First-principles data

We ran r2SCAN+rVV10 on Hg₂Ga₂I₇ (P1, no. 1) and found that its average QTAIM charge of Hg is 0.20 e, its average QTAIM charge of Ga is 1.02 e and its average QTAIM charge of I is -0.35 e. We ran r2SCAN+rVV10 on C10H13ClN6O3 (P-1) and found that its average QTAIM charge of C is 0.83 e, its average QTAIM charge of H is 0.29 e, its average QTAIM charge of O is -1.14 e, its average QTAIM charge of N is -1.31 e and its average QTAIM charge of Cl is -0.77 e. We ran r2SCAN on CaNiSiN (P4/nmm) and found that its average QTAIM charge of Ca is 1.48 e, its average QTAIM charge of Ni is -0.49 e, its average QTAIM charge of Si is 1.15 e and its average QTAIM charge of N is -2.15 e. We ran r2SCAN on Ca3NTe (Pm-3m) and found that its average QTAIM charge of Ca is 1.33 e, its average QTAIM charge of N is -2.06 e and its average QTAIM charge of Te is -1.93 e. When SrLaPt₂Zn₂ (P3̄m1, no. 164) is calculated with r2SCAN, the average QTAIM charge of Sr is 1.40 e, the average QTAIM charge of La is 1.60 e, the average QTAIM charge of Pt is -1.51 e and the average QTAIM charge of Zn is 0.00 e. When manganese pyrovanadate (P2₁/c, no. 14) is calculated with r2SCAN+U, the average QTAIM charge of Mn is 1.63 e, the average QTAIM charge of V is 2.30 e and the average QTAIM charge of O is -1.12 e. We ran r2SCAN on Li₃Al(BO₃)₂ (P1̄, no. 2) and found that its average QTAIM charge of Li is 0.90 e, its average QTAIM charge of Al is 2.57 e, its average QTAIM charge of B is 2.42 e and its average QTAIM charge of O is -1.68 e. When Fe₃Ni₁₂Ge (P4/mmm, no. 123) is calculated with r2SCAN, the average QTAIM charge of Fe is 0.53 e, the average QTAIM charge of Ni is -0.15 e and the average QTAIM charge of Ge is 0.17 e. We ran r2SCAN+U on TiVO₄ (C2/m, no. 12) and found that its average QTAIM charge of Ti is 2.40 e, its average QTAIM charge of V is 2.21 e and its average QTAIM charge of O is -1.15 e. We ran r2SCAN+rVV10 on potassium lanthanum sulfide (R3̄m, no. 166) and found that its average QTAIM charge of K is 0.81 e, its average QTAIM charge of La is 1.92 e and its average QTAIM charge of S is -1.36 e. We ran r2SCAN on TiNi₃Zn₂ (P3̄m1, no. 164) and found that its average QTAIM charge of Ti is 1.42 e, its average QTAIM charge of Ni is -0.55 e and its average QTAIM charge of Zn is 0.11 e. We ran r2SCAN on Al(IO3)3 (P63) and found that its average QTAIM charge of Al is 2.61 e, its average QTAIM charge of I is 2.74 e and its average QTAIM charge of O is -1.20 e. When KIr₂As₂ (I4/mmm, no. 139) is calculated with r2SCAN, the average QTAIM charge of K is 0.80 e, the average QTAIM charge of Ir is -0.38 e and the average QTAIM charge of As is -0.02 e. We ran r2SCAN+rVV10 on C₁₀H₁₀F₄N₃NbO (Cc, no. 9) and found that its average QTAIM charge of Nb is 3.03 e, its average QTAIM charge of C is 0.30 e, its average QTAIM charge of O is -1.11 e, its average QTAIM charge of N is -1.35 e, its average QTAIM charge of H is 0.20 e and its average QTAIM charge of F is -0.71 e. We ran r2SCAN+U on cobalt carbonate (R3̄c, no. 167) and found that its average QTAIM charge of Co is 1.49 e, its average QTAIM charge of C is 2.38 e and its average QTAIM charge of O is -1.29 e. When C₂₀H₁₅OPS₂ (P1̄, no. 2) is calculated with r2SCAN+rVV10, the average QTAIM charge of C is -0.17 e, the average QTAIM charge of H is 0.08 e, the average QTAIM charge of P is 3.25 e, the average QTAIM charge of O is -1.52 e and the average QTAIM charge of S is 0.26 e. When PtScF₇ (P2₁/c, no. 14) is calculated with r2SCAN, the average QTAIM charge of Pt is 2.11 e, the average QTAIM charge of Sc is 2.31 e and the average QTAIM charge of F is -0.63 e. When Rb₃TcN₃ (P2₁/c, no. 14) is calculated with r2SCAN, the average QTAIM charge of Rb is 0.79 e, the average QTAIM charge of Tc is 1.65 e and the average QTAIM charge of N is -1.34 e. We ran r2SCAN on BaP₆N₁₂H₄ (Fmm2, no. 42) and found that its average QTAIM charge of Ba is 1.63 e, its average QTAIM charge of P is 3.67 e, its average QTAIM charge of N is -2.12 e and its average QTAIM charge of H is 0.45 e. When Ta₅Ga (Cmmm, no. 65) is calculated with r2SCAN, the average QTAIM charge of Ta is 0.15 e and the average QTAIM charge of Ga is -0.77 e. When AmTa₄O₁₁ (P6₃22, no. 182) is calculated with r2SCAN, the average QTAIM charge of Am is 1.84 e, the average QTAIM charge of Ta is 3.03 e and the average QTAIM charge of O is -1.27 e. When SrAu₂Zn₂In (P3̄m1, no. 164) is calculated with r2SCAN, the average QTAIM charge of Sr is 1.45 e, the average QTAIM charge of Au is -1.14 e, the average QTAIM charge of Zn is 0.16 e and the average QTAIM charge of In is 0.52 e. When PdIn (C2/m) is calculated with r2SCAN, the average QTAIM charge of Pd is -0.59 e and the average QTAIM charge of In is 0.59 e. When Fr₂Rh₃Se₄ (Fmmm, no. 69) is calculated with r2SCAN+rVV10, the average QTAIM charge of Fr is 0.79 e, the average QTAIM charge of Rh is 0.15 e and the average QTAIM charge of Se is -0.51 e. We ran r2SCAN on Ca₂IrPdAl₄ (Amm2, no. 38) and found that its average QTAIM charge of Ca is 1.38 e, its average QTAIM charge of Ir is -4.28 e, its average QTAIM charge of Pd is -3.10 e and its average QTAIM charge of Al is 1.16 e. We ran r2SCAN on VNiRhZn (P4mm, no. 99) and found that its average QTAIM charge of V is 1.12 e, its average QTAIM charge of Ni is -0.53 e, its average QTAIM charge of Rh is -0.85 e and its average QTAIM charge of Zn is 0.27 e. We ran r2SCAN on La₄Rh₂Cu (Cm, no. 8) and found that its average QTAIM charge of La is 1.14 e, its average QTAIM charge of Rh is -1.67 e and its average QTAIM charge of Cu is -1.21 e. We ran r2SCAN+rVV10 on RbLuS₂ (R3̄m, no. 166) and found that its average QTAIM charge of Rb is 0.79 e, its average QTAIM charge of Lu is 2.00 e and its average QTAIM charge of S is -1.40 e. When BaCaCuSb₂ (Cmc2₁, no. 36) is calculated with r2SCAN+rVV10, the average QTAIM charge of Ba is 1.28 e, the average QTAIM charge of Ca is 1.36 e, the average QTAIM charge of Cu is -0.14 e and the average QTAIM charge of Sb is -1.25 e. When Cs₂CuNbSe₄ (Fddd, no. 70) is calculated with r2SCAN+rVV10, the average QTAIM charge of Cs is 0.81 e, the average QTAIM charge of Cu is 0.35 e, the average QTAIM charge of Nb is 1.64 e and the average QTAIM charge of Se is -0.90 e. We ran r2SCAN on V (Pmma) and found that its average QTAIM charge of V is 0.00 e. We ran r2SCAN on Ru5Ir3 (Cmmm) and found that its average QTAIM charge of Ru is 0.19 e and its average QTAIM charge of Ir is -0.31 e.